Formula; Symmetry; Functional; Isochoric heat capacity at T = 298 K from harmonic lattice dynamics (DFT-PBEsol) [J/(mol K)]
KSbO3; R-3; PBEsol, harmonic, at constant volume; 97.5